Computed values

orthorhombic Ba₂ScGaTe₅ in Cmc2₁, orthorhombic | r2SCAN+rVV10 | volume of the unit cell 1232 Å³ | number of atoms in the cell 36
tetragonal SmAu₂Ge₂ in I4/mmm, tetragonal | r2SCAN | unit cell volume (10 atoms) 201.2 Å³